Computed values

Calculations on monoclinic ThTe4 (space group P21/m, No. 11) with r2SCAN+rVV10 yield a formation enthalpy of -0.86 eV atom⁻¹. Calculations on hexagonal SnTiO3 (space group P6322, No. 182) with r2SCAN+rVV10 yield a formation enthalpy of -2.59 eV atom⁻¹. Calculations on tetragonal AlLa2CaO (space group P4/mmm, No. 123) with AM05 yield a formation enthalpy of -1.32 eV atom⁻¹. With LDA, we obtain for CoV2S6 (space group C2/m) (remark: doubtful: it includes the strain energy of another functional's geometry) a formation enthalpy of -0.90 eV atom⁻¹. Calculations on hexagonal AgRbGeF6 (space group P63mc, No. 186) with HSE06 yield a formation enthalpy of -2.40 eV atom⁻¹. Calculations on hexagonal GaZnDy (space group P63mc, No. 186) with r2SCAN yield a formation enthalpy of -0.68 eV atom⁻¹. With PET-OMat-S (machine-learned potential), we obtain for cubic TiMo (space group Pm-3m, No. 221) a formation enthalpy of -0.03 eV atom⁻¹. Calculations on monoclinic Pt4Mg7Ba3 (space group C2/m, No. 12) with r2SCAN yield a formation enthalpy of -0.61 eV atom⁻¹. With r2SCAN+rVV10, we obtain for rhombohedral Y2GeTe (space group R-3m, No. 166) a formation enthalpy of -1.43 eV atom⁻¹. With r2SCAN+rVV10, we obtain for tetragonal AgCs2Br7 (space group I4/mmm, No. 139) a formation enthalpy of -0.94 eV atom⁻¹. With r2SCAN+U, we obtain for Li4CrSbO6 (space group C2) a formation enthalpy of -2.21 eV atom⁻¹. Calculations on monoclinic PtSnHfSe6 (space group Cm, No. 8) with r2SCAN (remark: doubtful: it includes the strain energy of another functional's geometry) yield a formation enthalpy of -0.78 eV atom⁻¹. With SevenNet-l3i5 (machine-learned potential), we obtain for monoclinic ordered In0.5Al0.5As0.75Sb0.25 (space group Cm, No. 8) a formation enthalpy of -0.30 eV atom⁻¹. With r2SCAN, we obtain for tetragonal In3Rh4Nb (space group I4/mmm, No. 139) a formation enthalpy of -0.53 eV atom⁻¹. Calculations on rock-salt ScN (space group Fm-3m) with SCAN yield a formation enthalpy of -2.20 eV atom⁻¹. In the lab, it shows a formation enthalpy of -68 kcal/mol (298 K). With HSE06, we obtain for tetragonal CaBaSb (space group P4/nmm, No. 129) (remark: doubtful: it includes the strain energy of another functional's geometry) a formation enthalpy of -0.92 eV atom⁻¹.